First-principles data

r²SCAN predicts that Ca3Co5Al2Si5 (space group #25) has a modulus of rigidity of 79 GPa and a modulus of elasticity of 193 GPa.
r2SCAN+rVV10 with HSE06 band edges gives an I-site vacancy (V_I) in K3OI (space group #221) a transition level ε(+1/0) measured from the VBM of 1.05 eV, a transition level ε(+1/0) measured down from the CBM of 1.32 eV, a transition level ε(0/-1) measured from the VBM of 2.12 eV and a transition level ε(0/-1) measured down from the CBM of 0.26 eV.
r²SCAN gives an amorphous Ga0.8Mg0.2O1.4/Si stack (remark: a learned potential made the glass; this method failed its lab check) a gate dielectric density of 4.730 g/cc and an ε_inf (insulator) of 3.344.
r²SCAN gives Ag3Ga6Al (space group #164) a modulus of rigidity of 24.0 GPa, a modulus of elasticity of 65.2 GPa, a Poisson's ratio of 0.36, a density of 7.46 g/cc, a bulk modulus (K) of 76.4 GPa and a universal anisotropy index (5G_V/G_R + K_V/K_R − 6) of 1.1.
r2SCAN with HSE06 band edges predicts that interstitial O (O_i) in cadmium oxyorthosilicate (space group #129) has a transition level ε(+1/0) measured from the VBM of 1.19 eV and a transition level ε(+1/0) measured down from the CBM of 1.32 eV.
r²SCAN predicts that Mn5Co4Ru (space group #123) has a number of electrons in occupied 3d states per Mn atom of 5.7, an occupied Mn 3d band center relative to the Fermi level of -2.22 eV, a number of electrons in occupied 3d states per Co atom of 7.9, an occupied Co 3d band center relative to the Fermi level of -1.84 eV, a number of electrons in occupied 4d states per Ru atom of 7.4 and an occupied Ru 4d band center relative to the Fermi level of -2.88 eV.
HSE06 predicts that InAl4SbAs4 (space group #44) has a lowest optical-branch frequency at the BZ center (negative for an imaginary mode) of 54.91 cm⁻¹.
r2SCAN+rVV10 predicts that Tl9InTe6 (space group #87) has a calculated band gap E_g of 0.00 eV.
GGA-PBEsol predicts that Fe6CoNi3 (space group #38) has an avg. distance from Ni to its 8 NNs of 2.465 angstrom.
r²SCAN gives Rb3Tb2YO6 (space group #12) an Y–O nearest-neighbor distance of 2.31 angstrom, a Tb–O nearest-neighbor distance of 2.33 angstrom and a Rb–O nearest-neighbor distance of 2.92 angstrom.
r²SCAN gives Ru5Ni (space group #187) a density of 11.92 g/cc, an average nearest-neighbour interatomic distance of 2.588 angstrom, a lattice parameter a of 2.689 angstrom, a lattice parameter c of 12.54 angstrom and a ⟨d_NN⟩ (Ni site, 12-fold coordination) of 2.624 angstrom.
r2SCAN, against HSE06's band edges predicts that a Cr-for-Si substitution (Cr_Si) in Cu2ZnSiTe2S2 (space group #5) has an acceptor transition level relative to the valence band maximum of 0.92 eV, a distance of the deepest charge transition level from the closer band edge of 0.86 eV, a peak emission energy E_em of the defect of 0.81 eV and a classical capture barrier of 1.60 eV.
r²SCAN gives gallium(III) phosphate (space group #82) an E_form of -2.31 eV per atom. Experiment gives GaPO4 (trigonal, P3121) a formation enthalpy of -1413 kJ/mol.
r2SCAN with spin–orbit coupling gives Ba2YF7 (space group #14) a SOC-induced valence-band spin splitting of 0.00 meV, a valence-band spin-splitting coefficient α of 0.00 eV Å, a conduction-band spin splitting of 0.00 meV and a linear spin-splitting coefficient of the conduction band of 0.00 eV Å.
HSE06 predicts that FrRb2Ag3As2 (space group #166) (with the lattice vectors of FrRb2Ag3Sb2) has a lowest optical-branch frequency at the BZ center (negative for an imaginary mode) of 24.91 cm⁻¹.
r²SCAN predicts that CrTiVSe4 (space group #8) has a number of electrons in occupied 3d states per Cr atom of 4.8, an occupied Cr 3d band center relative to the valence band maximum of -2.92 eV, a number of electrons in occupied 3d states per Ti atom of 2.7, an occupied Ti 3d band center relative to the valence band maximum of -2.43 eV, a number of electrons in occupied 3d states per V atom of 3.8 and an occupied V 3d band center relative to the valence band maximum of -1.67 eV.
r2SCAN+rVV10 predicts that melt-quenched amorphous In0.18Te0.7Se0.12 (remark: a learned potential made the glass) has a harmonic specific heat at 100 K of 0.174 J/(g K), a harmonic specific heat at 150 K of 0.191 J/(g K), a harmonic specific heat at 200 K of 0.198 J/(g K), a harmonic specific heat at 250 K of 0.202 J/(g K), a harmonic specific heat at 300 K of 0.204 J/(g K) and a harmonic specific heat at 400 K of 0.206 J/(g K).
r²SCAN gives K3BeF5 (space group #140) a m_e* in the ab plane of 0.57 m0 and a c-axis electron effective mass of 0.55 m0.
r²SCAN gives Ca2Ru2O7 (space group #227) an E(trial's own order) − E(lowest order found, collinear or not) of 0.0 meV per magnetic atom, a non-collinear energy gain ΔE at fixed cell and atomic positions of 0.0 meV per magnetic atom, an energy lowering from the most stable collinear to a non-collinear spin structure of 0.0 meV per magnetic atom, a noncoplanar stabilization energy relative to the most stable coplanar or collinear spin configuration of 0.0 meV per magnetic atom, an energy of the FM state above the lowest magnetic order (collinear or noncollinear) of 134 meV per magnetic atom and a net magnetization after relaxing the spin orientations of 0.00 T.
r2SCAN shifted to the HSE06 gap with spin–orbit coupling gives CsLi2BiI6 (space group #148) a calculated energy difference ΔE (absorption onset minus band gap) of 0.09 eV, a direct absorption edge (α = 10 μm⁻¹) of 2.66 eV, a direct absorption coefficient at 589 nm of 0.00 per μm and a limiting efficiency of a 0.5-micrometre-thick solar cell based on the direct absorption spectrum of 9.9 %.
rev-vdW-DF2 predicts that Pb2SnI6 (space group #166) has a conduction-band effective mass of 0.34 m0.
r2SCAN+rVV10 gives La6Ge2PS3 (space group C2/m) a stiffness coefficient c44 of 69.8 GPa, a stiffness coefficient c55 of 34.7 GPa, a stiffness coefficient c66 of 33.3 GPa, a stiffness coefficient c15 of 18.9 GPa, a stiffness coefficient c25 of -8.1 GPa and a stiffness coefficient c35 of -5.3 GPa.
Boltzmann equation in PET-MAD, on a structure that the potential relaxed and DFT didn't predicts that LuScPt2Sb2 (space group #122) (temperature: 300, grain: 50) has a mean LTC in 50 nm grains at 300 K from Boltzmann transport calculations using a machine-learned force field of 2.83 W m-1 K-1.
r²SCAN predicts that ZrNbO4F (space group #17) has a Bader partial charge averaged over Zr sites of 2.77 e, a Bader partial charge averaged over Nb sites of 2.87 e, a Bader partial charge averaged over O sites of -1.22 e and a Bader partial charge averaged over F sites of -0.77 e.
HSE06 predicts that Tl6In3Br14 (space group P3) has a calculated smallest direct gap of 0.93 eV and a calculated band gap with SOC of 0.87 eV.
PET-OMat-S (machine-learned potential) gives Hf2Mn2Al3 (space group P6/mmm) (remark: not the ground state) an E_form of -0.17 eV per atom.
r2SCAN with spin–orbit coupling gives C4H2ClF6N3O (space group P-1) a r2SCAN+SOC band gap of 3.47 eV.
r2SCAN+rVV10 shifted to the HSE06 gap predicts that silver mercuric iodide (space group #82) has a calculated energy difference ΔE (absorption onset minus band gap) of 0.03 eV, a direct absorption edge (α = 10 μm⁻¹) of 2.95 eV, a direct absorption coefficient at 589 nm of 0.00 per μm and a limiting efficiency of a 0.5-micrometre-thick solar cell based on the direct absorption spectrum of 17.4 %.
PBEsol+DMFT predicts that Co6AlGa (space group #123) ((110)-plane biaxial strain: +1.5%) has a highest long-lived on-site d-electron moment in the paramagnetic (PM) phase of 0.871 Bohr magnetons, a highest instantaneous on-site magnetic moment of the d electrons of 1.610 Bohr magnetons and a quasiparticle mass renormalization of 2.066.
r2SCAN+D4 gives C5H10CdN4O4S2 (space group #19) (remark: doubtful: the cell isn't fully relaxed) a volume per atom of 10.8 A^3/atom.
r2SCAN with HSE06 band edges predicts that a Li-for-Sr substitution (Li_Sr) in Sr5Ga6O14 (space group #14) (Wyckoff 4e, fractional coordinates (0.16, 0.09, 0.47), defect formation energy minimized over allowed chemical potentials) (remark: further charges may be stable) has a formation energy with the Fermi level at midgap of 0.03 eV.
r2SCAN+U predicts that BaCuFeCmO5 (space group #99) has an E_above_hull of 0.0 meV atom⁻¹, a density of 8.14 g/cc, a M_tot of 0.00 μB per formula unit and a DFT+SOC formation energy of -2.387 eV per atom.